Calculated properties

According to r2SCAN+rVV10, C$_{8}$H$_{7}$CoN$_{3}$O$_{2}$S$_{2}$ [P$\bar{1}$] has a gap slope with pressure of -59.0 meV/GPa, a computed gap slope with log volume of 0.76 eV, a computed least direct gap slope with log volume of 0.78 eV, a log moment slope with log volume of -0.03 and a hydrostatic bulk modulus of 13.0 GPa.
According to r2SCAN+rVV10, NbPd$_{2}$Te$_{3}$ [P2$_{1}$/m] has an exfoliation energy of 25.2 meV/Å², an exfoliation energy of 91 meV/atom, a layer states at Fermi level of 0.30 per eV per atom, a layer work function of 4.92 eV and a layer thickness between outermost nuclei of 4.06 Å.
According to r2SCAN, InAl$_{2}$N$_{3}$ [Cc] has an energy above hull of 50 meV/atom, a cohesive energy of 5.06 eV/atom and a density of 4.90 g/cm³.
According to MS0, the (010) surface of Al2Si2O7 [P21/c] (14.0 Å film) (remark: doubtful: it includes the strain energy of another functional's geometry) has a surface energy of 1.17 J/m2.
At the r2SCAN level, Na$_{5}$VO$_{5}$ [Pbcm] shows a field gradient Vzz (V) of -1.99 ×10²¹ V/m², a field gradient's asymmetry (V) of 0.21, a quadrupole coupling size (V) of 2.50 MHz and a highest NQR line (V) of 0.534 MHz.
According to HSE06+SOC, hole-type charge carriers in MgBe$_{2}$P$_{2}$ [P$\bar{3}$m1] has a Seebeck coefficient at 900 K (doping 1e+18 per cm³) of 649 μV/K, a Seebeck coefficient at 900 K (doping 1e+19 per cm³) of 452 μV/K, a Seebeck coefficient at 900 K (doping 1e+20 per cm³) of 260 μV/K and a Seebeck coefficient at 900 K (doping 1e+21 per cm³) of 107 μV/K.
According to HSEsol, In$_{8}$As$_{7}$NS$_{32}$ [I$\bar{4}$] has a net magnetic moment of 0.00 μB/atom.
According to PBEsol, Mg$_{4}$La$_{4}$Zn$_{3}$CdIn$_{4}$ [P$\bar{4}$3m] has a Poisson's ratio (Hill average) of 0.339, a longitudinal speed of sound in a polycrystal of 3.612 km/s, a transverse speed of sound in a polycrystal of 1.785 km/s and an elastic Debye temperature of 206.5 K.
According to HSE06, Sn$_{2}$Si$_{2}$CGe$_{3}$ [Amm2] (external pressure of 2 GPa) has a lowest optical phonon at the zone centre (negative if imaginary) of 46.38 cm⁻¹.
At the r2SCAN level, KGa(SO4)2 [C2/m] shows a computed band gap of 5.47 eV.
At the r2SCAN+rVV10 level, RbScSnBr$_{6}$ [P312] shows a computed least direct gap of 2.81 eV and a computed band gap with spin-orbit coupling of 2.69 eV.
According to r2SCAN+rVV10, SrMgBi$_{2}$ [P4/nmm] has a permittivity at 633 nm (ε1) of 9.0 and a permittivity at 633 nm (ε2) of 4.1.
At the r2SCAN+rVV10 with HSE06 band edges level, C2/m CuNbO3(021) on Pn-3m SiC2N4(111) shows a valence offset (film less substrate) of 0.66 eV and a conduction offset (film less substrate) of -2.66 eV.
According to r2SCAN, a (001)-oriented surface of B-tantalum pentoxide [C2/c] (8.1 Å slab) has a surface energy of 1.72 J/m2.
At the r2SCAN level, Ba$_{6}$Au$_{5}$Sb [Immm] shows a states at the Fermi level per eV per atom of its element (Ba 5d) of 0.93, a states at the Fermi level per eV per atom of its element (Au 5d) of 0.046, a states at the Fermi level per eV per atom of its element (Sb 5s) of 0.025 and a states at the Fermi level per eV per atom of its element (Sb 5p) of 0.31.
According to r2SCAN+rVV10, CsAgZnCl$_{5}$ [C2/c] has a nearest neighbours (Zn–Cl) of 2.24 Å, a nearest neighbours (Ag–Cl) of 2.39 Å and a nearest neighbours (Cs–Cl) of 3.39 Å.